DFT-r2SCAN predicts that Zr2MoAl3 (R-3m, rhombohedral) has a hull distance of 22 meV atom⁻¹, a cohesive energy of the solid of 5.11 eV/atom, a density of states at the Fermi level of 0.69 per eV per atom, a γ_band of 9.78 mJ/(mol K²) and a theoretical density of 5.56 g/cm³.